First-principles data

* Hg24Zn7MoSe32 in No. 5: r²SCAN+rVV10 unit-cell volume 3505 Å³, number of atoms in the cell 128
* InGaB6N4P4 in No. 8: PET-OMAD-S (machine-learned potential) unit-cell volume 371.0 Å³, number of atoms in the cell 32
* MgGe2P2Cl2 in No. 166: r²SCAN+rVV10 unit-cell volume (hexagonal axes, 21 atoms) 470.2 Å³
* FrK3I4 in No. 65: PET-MAD-S 1.6 (machine-learned potential) unit-cell volume (Z = 2) 793.1 Å³
* LiMgF3 in No. 161: r2SCAN unit-cell volume (hexagonal axes) 295.8 Å³, number of formula units Z 6
* Ni11O12 in No. 12: r²SCAN+U unit-cell volume 431.0 Å³, number of atoms in the cell 46, volume per atom 9.370 Å³
* H2InBr5 in No. 1: optB88-vdW unit-cell volume 225.5 Å³, number of formula units Z 1
* Hf3Ta2S6Se4 in Cm: rev-vdW-DF2 unit-cell volume 656.9 Å³, number of atoms in the cell 30, volume per atom 21.90 Å³
* YScInN3 in No. 107: PBEsol unit-cell volume 153.0 Å³, number of atoms in the cell 12
* PoTe in No. 164: r2SCAN unit-cell volume 214.7 Å³, number of atoms in the cell 6
* OII-hafnia: MACE-MPA-0+D3(BJ) (machine-learned potential) unit-cell volume 119.2 Å³, number of atoms in the cell 12
* YTl in No. 166: optB88-vdW unit-cell volume (hexagonal axes, Z = 3) 163.6 Å³
* TaSiC2 in Pmm2: r2SCAN unit-cell volume 46.32 Å³, number of atoms in the cell 4, volume per atom 11.58 Å³
* Ti2In3 in No. 83: r2SCAN unit-cell volume 198.6 Å³, number of atoms in the cell 10
* Ca3AgOsO6 in No. 167: r2SCAN unit-cell volume (hexagonal axes) 849.4 Å³, number of formula units Z 6, volume per atom 12.87 Å³
* Ti2MoAu in No. 225: PBEsol+SOC unit-cell volume (Z = 4) 249.4 Å³